DFT results

Formula & Symmetry & System & Method & Remark & Result & measured \\
\hline
Cs₇(CN)Br₆ & Cm & - & r²SCAN & - & net magnetic moment μ 0.00 μB per atom & - \\
ZrTiPt₆ & P4/mmm & - & r²SCAN & - & electron occupation of the 4d subshell per zirconium atom 2.9; centroid of the occupied Zr 4d PDOS (E_F = 0) -4.37 eV; electron occupation of the 3d subshell per titanium atom 2.7; centroid of the occupied Ti 3d PDOS (E_F = 0) -3.60 eV; electron occupation of the 5d subshell per platinum atom 9.0; centroid of the occupied Pt 5d PDOS (E_F = 0) -4.21 eV & - \\
Ti₂TaNbCo₄Al₄ & Cm & +1.5% biaxial strain in the (001) plane & r²SCAN & - & longest center-to-vertex distance in the Ta coordination polyhedron 2.975 angstrom; out-of-plane strain normal to (001) -1.507 % & - \\
NbW₄Ir₅ & P4/mmm & - & r²SCAN & - & Nb 4d projected DOS at the Fermi level (states/eV per Nb atom) 0.67; W 5d projected DOS at the Fermi level (states/eV per W atom) 0.52; Ir 5d projected DOS at the Fermi level (states/eV per Ir atom) 0.31 & - \\
NbSbO₄ & Pna2₁ & - & r²SCAN & - & ε_inf 5.63; ionic permittivity 59.4; index of refraction 2.37; optical anisotropy Δn 0.037; below-bandgap Fresnel reflectance 0.166; α_e 11.8 Å³ per formula unit & refractive index = 2.46 (stibiocolumbite, at 589 nm, greatest principal value) \\
YPdGa₃ & Pnma & - & r²SCAN & - & ⟨V_Bader⟩(Y) 16.5 Å^3; ⟨V_Bader⟩(Pd) 20.2 Å^3; ⟨V_Bader⟩(Ga) 18.7 Å^3 & - \\
FeRh₄CuIn₂ & P4/mmm & Cu_Fe + Fe_Cu antisite pair, charge: 0 & r²SCAN & - & formation energy of a close antisite pair 0.01 eV & - \\
Ba₄GaO & Pmn2₁ & - & r²SCAN & - & D(E_F) 0.56 per eV per atom & - \\
Hf₆OsSb₂ & P6̄2m & - & GGA-PBEsol & - & calculated VBM–CBM gap 0.00 eV & - \\
AgCrTeO6 & Cc & - & HSE & - & ε_inf 6.09; index of refraction 2.47; optical anisotropy Δn 0.420; below-bandgap Fresnel reflectance 0.179; α_e 16.2 Å³ per formula unit & - \\
ScNiPt₆ & P4/mmm & - & r²SCAN & metallic, and in good metals electrons carry most of the heat & Pugh's ratio B/G 2.47; longitudinal speed of sound 4.46 km s⁻¹; transverse wave speed c_T 2.29 km s⁻¹; mean sound speed 2.56 km s⁻¹; Debye temperature T_D 309 K; minimal lattice thermal conductivity (k_min) 0.82 W/(m·K) & - \\
KNdW₂O₈ (potassium neodymium tungstate) & C2/m & - & r²SCAN & - & effective mass of electrons at an angle of 2° to the normal of the (100) plane 2.4 m_0; electron effective mass along b 3.5 m_0; electron mass 2° off the c-axis 4.5 m_0 & - \\
Pd₄Cu₃Ge₂ & C2/m & - & r²SCAN & - & enthalpy of formation -0.27 eV per atom & - \\
Zr₂VMnGe₂ & P4̄m2 & - & r²SCAN & metallic, and in good metals electrons carry most of the heat & Pugh's ratio B/G 1.69; longitudinal speed of sound 5.67 km s⁻¹; transverse wave speed c_T 3.26 km s⁻¹; mean sound speed 3.62 km s⁻¹; Debye temperature T_D 418 K; minimal lattice thermal conductivity (k_min) 1.0 W/(m·K) & - \\
Sn₅SSe₃Te & R3m & on the lattice of Ge5SSe3Te & HSE & - & calculated VBM–CBM gap 0.00 eV & - \\
Au₂Al & Pnnm & (021) surface, top layer Au₂Al, then Au & r²SCAN & - & work function φ 4.72 eV & - \\
AgCd₂AlTe₄ & I4̄2m & F(Te), in the growth that favours it most & r2SCAN+rVV10 with HSE06 band edges & - & formation energy ΔE_f with the Fermi level at the center of the bandgap 2.28 eV & - \\
NaMg4Ga & Pmma & - & r²SCAN & - & net magnetic moment μ 0.00 μB per atom & - \\
Sr₂CdAs₂ & Cmc2₁ & at 600 K & r2SCAN+rVV10 & - & upper cut-off frequency enclosing 50% of the integrated spectral thermal conductivity κ(ω) for 100 nm grains 41 cm^-1; upper cut-off frequency enclosing 90% of the integrated spectral thermal conductivity κ(ω) for 100 nm grains 119 cm^-1 & - \\
AlSb (110)–TaSi₂ interface & - & - & r2SCAN with HSE06 band edges & this method failed a lab check: a barrier's change between two contacts on one III–V crystal; this method failed a lab check: a barrier's change between two nitrides or other such compounds on Si or Ge & Schottky barrier height for electrons 0.91 eV; Schottky barrier height for holes 0.66 eV & - \\
Mg₃ZnO₄ & P4̄3m & Li(Mg) & r2SCAN with HSE06 band edges & further charges may be stable & ε(0/-1) − E_v 1.78 eV; E_c − ε(0/-1) 2.67 eV & - \\
BaSnSi3O9 & P-6c2 & Sn on Ba's site, in the growth that favours it most & r2SCAN with HSE06 band edges & further charges may be stable & energy of formation for net charge -1 with the electron chemical potential at the VBM 6.09 eV; energy of formation for net charge -2 with the electron chemical potential at the VBM 12.61 eV & - \\
C40 NbSi2 & P6422 & - & r²SCAN & - & interband ε_2 at 3 eV 21; interband ε_2 at 5 eV 19 & - \\
rock-salt barium selenide & Fm3̄m & - & r2SCAN+rVV10 & - & shear modulus of elasticity 24 GPa; tensile modulus 59 GPa & - \\